Calculated properties

compound	symmetry	method	result
Mg<sub>4</sub>ZnTe<sub>5</sub>	R3m	AM05	cell volume (hexagonal axes) 979.8 Å³; number of formula units Z 3; volume per atom 32.66 Å³
L12 YAl3	Pm-3m	PET-OMAD-S (machine-learned potential)	cell volume (Z = 1) 75.40 Å³; volume per atom 18.85 Å³
Gd2Os	Pnma	r²SCAN+rVV10	cell volume 286.8 Å³; number of formula units Z 4; volume per atom 23.90 Å³
CaGaAlTe<sub>4</sub>	P4/nbm	r2SCAN	cell volume 445.7 Å³; number of formula units Z 2
WIr<sub>2</sub>Al	P4/mmm	r²SCAN+D3(BJ)-ATM	cell volume (Z = 1) 56.24 Å³
MgZn<sub>2</sub>O<sub>3</sub>	I4/mmm	r2SCAN	cell volume (12 atoms) 115.3 Å³
P<sub>2</sub>SSe<sub>2</sub>	C2/m	HSE06+D3(BJ)	cell volume (20 atoms) 402.8 Å³
LaMgIrSi2	P4/nmm	PBE	cell volume (Z = 2) 200.2 Å³; volume per atom 20.02 Å³
W<sub>2</sub>Mo	P-3m1	PET-MAD-S 1.6 (machine-learned potential)	cell volume 47.60 Å³; number of atoms in the cell 3
Li<sub>2</sub>CeN<sub>2</sub>	P-3m1	TM	cell volume 59.51 Å³; number of atoms in the cell 5
LaIr<sub>2</sub>B<sub>2</sub>	Fddd	PBE	cell volume (40 atoms) 618.8 Å³
ScPtAgAl	F-43m	MACE-MPA-0 (machine-learned potential)	cell volume (Z = 4) 272.2 Å³
HfTi2Ta	P4/mmm	r2SCAN	cell volume (Z = 1) 75.92 Å³
Na<sub>2</sub>ScSbSe<sub>4</sub>	P2/m	MS0	cell volume (8 atoms) 196.3 Å³; volume per atom 24.53 Å³
YScGaN<sub>3</sub>	P3m1	SevenNet-0+D3(BJ) (machine-learned potential)	cell volume (Z = 1) 70.48 Å³
full-Heusler Ni<sub>2</sub>MnSn	-	PET-OMat-S (machine-learned potential)	cell volume 220.7 Å³; number of formula units Z 4
NaZnP	P-6m2	PBEsol	cell volume (3 atoms) 61.17 Å³
Ga<sub>3</sub>B<sub>3</sub>N<sub>4</sub>P<sub>2</sub>	P3m1	rev-vdW-DF2	cell volume 143.1 Å³; number of atoms in the cell 12
K<sub>2</sub>GaF<sub>5</sub>	P4/mmm	r2SCAN	cell volume (Z = 1) 134.7 Å³; volume per atom 16.84 Å³
Co<sub>2</sub>GaF<sub>7</sub>	P2<sub>1</sub>2<sub>1</sub>2	r²SCAN+U	cell volume (80 atoms) 908.8 Å³; volume per atom 11.36 Å³
La<sub>12</sub>Co<sub>5</sub>Pd	C2/m	r²SCAN+rVV10	cell volume (36 atoms) 1093 Å³
CrRuP	Pnma	PBEsol	cell volume (Z = 4) 152.5 Å³
Ta3Nb3PdPt	R3	MACE-MPA-0 (machine-learned potential)	cell volume (hexagonal axes) 415.2 Å³; number of atoms in the cell 24
L21 Au<sub>2</sub>MnIn	-	r2SCAN	cell volume (Z = 4) 288.0 Å³